{"formula": "Li4Be3(PO4)3Br sodalite", "xc": "r2SCAN", "remark": "without LO-TO splitting", "top zone-centre optical mode [cm⁻¹]": 1160}
{"formula": "hexagonal BaPt3Cu2", "sg": "P6/mmm", "case": "uniaxial strain ε = +1.2% along [0001]", "xc": "PBEsol", "N(E) within ~0.2 eV of EF [states/eV per atom]": 0.491, "strain energy per atom [meV per atom]": 0.976, "axial stress under uniaxial loading (tensile positive) [GPa]": 2.245}
{"formula": "rhombohedral BaGa", "sg": "R-3m", "case": "+3% strain along the [11-20] axis, no transverse cell relaxation", "xc": "r2SCAN", "lowest zone-centre optic mode frequency (negative when imaginary) [cm⁻¹]": 17.05}
{"formula": "monoclinic B2BrI5", "sg": "Pm", "case": "P = 6 GPa", "xc": "optB88-vdW", "lowest zone-centre optic mode frequency (negative when imaginary) [cm⁻¹]": 53.94}
{"formula": "monoclinic Yb5O4(SeO3)2Cl3", "sg": "C2/m", "xc": "r2SCAN", "hull distance [meV per atom]": 0.0, "E_coh [eV atom⁻¹]": 4.92, "volumetric mass density [g/cm^3]": 6.91, "formation energy E_f calculated with spin–orbit coupling (SOC) [eV atom⁻¹]": -2.572}
{"formula": "GaAs0.125P0.4375Sb0.4375/GaP0.75Sb0.25 on Al0.3125Ga0.6875As(001)", "xc": "HSE06 + SOC", "ΔEv (first layer relative to the second layer) [eV]": 0.291, "computed band gap Eg of the first layer [eV]": 1.287, "computed band gap Eg of the second layer [eV]": 1.458}
{"formula": "cubic RuRhZnSb", "sg": "F-43m", "xc": "r2SCAN", "D(EF) with spin-orbit interaction [per eV per atom]": 0.44}
{"formula": "K4PaTa3O12", "sg": "Im-3m", "xc": "r2SCAN", "electron effective mass mn* (density of states) [m_0]": 2.5, "effective DOS Nc (T = 300 K) [cm⁻³]": 1e+20, "energy separation to the next conduction band [eV]": 0.00, "hole effective mass mh* [m_0]": 3.6, "density-of-states mass md* for holes [m_0]": 12, "effective density of states in the valence band at room temperature [cm⁻³]": 1e+21}
{"formula": "orthorhombic MnIrGe2", "sg": "Pmmn", "xc": "r2SCAN + SOC", "local orbital moment on Ir for spin quantisation along the a axis [μ_B]": -0.005}
{"formula": "Ca2ZrF8", "sg": "I-42m", "xc": "r2SCAN", "rigidity modulus [GPa]": 31, "modulus of elasticity in tension [GPa]": 83}
{"formula": "tetragonal CaMg2BiN", "sg": "P4/mmm", "xc": "r2SCAN", "occupation n_6s per Bi atom": 1.8, "barycentre of the filled part of the Bi 6s band referenced to the Fermi energy [eV]": -10.93, "occupation n_6p per Bi atom": 4.9, "barycentre of the filled part of the Bi 6p band referenced to the Fermi energy [eV]": -2.32, "occupation n_2p per N atom": 4.9, "barycentre of the filled part of the N 2p band referenced to the Fermi energy [eV]": -2.80}
{"formula": "monoclinic BaLaAlS4", "sg": "P21/m", "xc": "HSE06", "computed Eg [eV]": 2.6}